Compound & Symmetry & Functional & Result \\
\hline
BeCd$_3$S$_4$ & P6$_3$mc & r²SCAN+rVV10 & unit cell volume (Z = 2) 349.6 Å³ \\
TaK$_2$SBr$_5$ & I4mm & GGA-PBEsol & cell volume V (18 atoms) 542.6 Å³; volume per atom 30.14 Å³ \\